Calculated properties

intermetallic ErMgAg (P-62m)
functional: DFT-r2SCAN
London penetration depth without defects in r2SCAN, with any correction for spin-orbit coupling: 59 nm
coherence length without defects in r2SCAN, with any correction for spin-orbit coupling: 1453 nm
product of λ and the phonons' mean square energy in r2SCAN, with any correction for spin-orbit coupling: 72 meV²
logarithmic mean energy of the phonons that couple: 9.2 meV